Calculated properties

r²SCAN run on Nb7Fe6B8 (P6/m) finished: computed band-gap energy = 0.00 eV
r2SCAN+rVV10 run on spinel MgY2Te4, evaluated at temperature T = 300 K finished: median heat-carrier MFP = 85 nm, median group velocity v_g of the heat carriers = 1.6 km/s, median lifetime of heat-carrying phonons = 42 ps
a learned potential (on structures that it relaxed and DFT didn't) run on Li4CaB2O6 (Pnnm, no. 58), ion: Li, by: vacancy, directions: 1 finished: ML-potential V_Li hopping barrier E_mig for the easiest percolating pathway = 0.28 eV
r2SCAN+rVV10 with HSE06 band edges run on cinnabar-type mercuric selenide (P3221, no. 154), Ag on the Hg site (AgHg), in the growth regime where the defect forms most readily (remark: further charges may be stable) finished: defect formation energy of the +1 charge state for E_F at the valence band edge = 0.51 eV, defect formation energy of the 0 charge state for E_F at the valence band edge = 0.81 eV, defect formation energy of the -1 charge state for E_F at the valence band edge = 0.99 eV
r²SCAN run on AmRb3O4 (P2/c, no. 13) finished: effective density of states in the valence band at 300 K = 3.1e+20 cm^-3, splitting between the top valence band and the next same-spin band = 0.00 eV, energy spacing ΔE between the α- and β-spin valence-band tops = 1.01 eV
r²SCAN run on L21 AlTaCo2(110) slab, terminated by AlTaCo2 over AlTaCo2 finished: Δz of surface Co (positive away from the slab center) = -0.13 Å, Δz of surface Ta (positive away from the slab center) = -0.01 Å, Δz of surface Al (positive away from the slab center) = 0.05 Å
r²SCAN run on Zr3C2P (P63/mmc) finished: main component V_zz of the EFG tensor at C = 0.34 ×10²¹ V/m², EFG asymmetry (C) = 0.00, main component V_zz of the EFG tensor at P = -1.17 ×10²¹ V/m², EFG asymmetry (P) = 0.00
PBEsol + SOC run on rock-salt tin arsenide (Fm-3m, no. 225) finished: energy below which phonons contribute half of the electrical resistivity at 77 K = 15 meV
r2SCAN+D3(BJ) run on Sn2SSe3 (Cm, no. 8), Cm chemical order, 46% hetero-pairs finished: crystallographic density D_x = 4.366 g/cm^3, nearest-neighbor distance averaged over all atoms = 2.488 Å, cell length a = 11.17 Å, lattice parameter b = 6.598 Å, c-axis length = 11.17 Å, β (conventional cell) = 110.7 °
HSE06 run on cesium thiocyanate (CsSCN) (Pnma, no. 62) finished: computed smallest valence-to-conduction band separation at the same k-point = 5.45 eV, computed band-gap energy (incl. SOC) = 5.45 eV
GGA-PBEsol run on Cd4ZnS5 (I-4m2) finished: Debye temperature from elastic constants = 238.8 K
the study of a defect (r2SCAN, against HSE06's band edges) run on AlMgAgS3 (C2221, no. 20), P on the S site (PS) finished: defect formation energy E_f (E_F at midgap, most favorable chemical potentials) = 1.40 eV
HSE06 run on LuEuSi4N7 (P63mc, no. 186) finished: computed band-gap energy = 2.70 eV
Boltzmann equation in r2SCAN+rVV10 run on Al4Sb3P (I-42m, no. 121) finished: relative coherence contribution to the lattice thermal conductivity at 300 K (BTE, r2SCAN) = 0.00 %, κ_L anisotropy (max/min) at 300 K from the r²SCAN phonon BTE = 1.19, r2SCAN BTE phonon thermal conductivity κ_ph in the direction of poorest heat conduction at 300 K = 31.12 W m-1 K-1, mean fractional phonon linewidth at T = 300 K from r²SCAN Boltzmann transport calculations = 0.40 %, mean phonon thermal conductivity κ_ph at 300 K calculated using r2SCAN with van der Waals corrections = 35.0 W m-1 K-1
r²SCAN run on In2Au3Pd2 (C2/m, no. 12) finished: closest Au–Au contact distance = 2.75 Å, nearest-neighbour bond length d(Pd–In) = 2.79 Å, nearest-neighbour bond length d(Au–In) = 2.80 Å
r²SCAN run on PdMnCaAs2 (I-4m2, no. 119) finished: plasma frequency ω_p = 3.62 eV, r.m.s. Fermi speed = 4.58 ×10⁵ m/s, ρ·λ = 19.7 ×10⁻¹⁶ Ω m², smallest principal plasma frequency = 3.45 eV, ħω_p (max) = 3.93 eV, resistivity × MFP along the best axis = 16.5 ×10⁻¹⁶ Ω m²
r2SCAN+rVV10 and r2SCAN run on YAuSe2 (Pmn21) (remark: signs depend on the cell's orientation) finished: e15 = 0.21 C m⁻², e24 = -1.26 C m⁻², e31 = 0.51 C m⁻², e32 = 0.08 C m⁻², e33 = 0.22 C m⁻²
r²SCAN run on InPd2Ba5 (I4/mcm, no. 140) finished: cell volume per atom = 38.5 Å³/atom
r²SCAN run on TiTa6W5 (Immm) finished: PDOS(E_F) of titanium 3d orbitals per eV per atom of Ti = 1.68, PDOS(E_F) of tantalum 5d orbitals per eV per atom of Ta = 0.59, PDOS(E_F) of tungsten 5d orbitals per eV per atom of W = 0.58
r²SCAN run on Zn2MoTi3 (Cmmm, no. 65) (remark: metallic, and in good metals electrons carry most of the heat) finished: bulk-to-shear modulus ratio = 2.54, P-wave velocity V_P = 5.58 km/s, v_t = 2.84 km/s, average elastic wave velocity v_m = 3.18 km/s, T_D = 379 K, κ_min = 1.0 W m-1 K-1
r²SCAN run on Cu3AgAl2 (C2/c) finished: plasma frequency ω_p = 6.37 eV, r.m.s. Fermi speed = 9.95 ×10⁵ m/s, ρ·λ = 13.0 ×10⁻¹⁶ Ω m², smallest principal plasma frequency = 5.25 eV, ħω_p (max) = 7.11 eV, resistivity × MFP along the best axis = 11.0 ×10⁻¹⁶ Ω m²
r²SCAN run on Ba3Al11 (Immm) finished: C44 = 29.5 GPa, C55 = 40.7 GPa, C66 = 44.6 GPa
r2SCAN+rVV10 run on NpInTlCl6 (P42nm, no. 102) finished: magnitude of the Np spin magnetic moment with spin-orbit coupling = 2.73 Bohr magnetons
HSE06 + SOC run on Mg2OsH6 (Fm-3m), electrons finished: Seebeck coefficient α for a doping density of 1e+18/cm³ at 600 K = -703 uV/K, Seebeck coefficient α for a doping density of 1e+19/cm³ at 600 K = -505 uV/K, Seebeck coefficient α for a doping density of 1e+20/cm³ at 600 K = -309 uV/K, Seebeck coefficient α for a doping density of 1e+21/cm³ at 600 K = -133 uV/K